Computed values

We ran r²SCAN on Ho₃O₆Sc in R3̄, no. 148 (at 600 K) and found that its lattice thermal conductivity within one 100 nm grain (a) is 3.8 W/(m K), its lattice thermal conductivity within one 100 nm grain (b) is 3.8 W/(m K) and its lattice thermal conductivity within one 100 nm grain (c) is 3.2 W/(m K). When AgCuSc in P4/nmm, no. 129 is calculated with r²SCAN, the wavelength (dip in reflectance) is 690 nm and the reflectance (dip in reflectance) is 46 %.